DFT results

We ran r²SCAN on a (001) slab of monoclinic Zr4Sc5N10 (C2/m, monoclinic) (terminated by half a plane of N, with ZrN beneath) and found that its surface energy per unit area is 1.83 J m⁻².
When a (101) slab of tetragonal NbCu3O4 (I-42m, tetragonal) is calculated with r²SCAN (remark: perhaps lowered by a distortion), the surface energy per unit area is 0.31 J m⁻².
We ran r²SCAN on the (20-1) surface of Hf8C4N3 (C2/m) and found that its surface energy per unit area is 1.89 J m⁻².
When a (111) slab of orthorhombic VMgCuO4 (Cmcm, orthorhombic) (terminated by half a plane of MgO2, with Cu beneath) is calculated with r²SCAN, the surface energy per unit area is 0.85 J m⁻².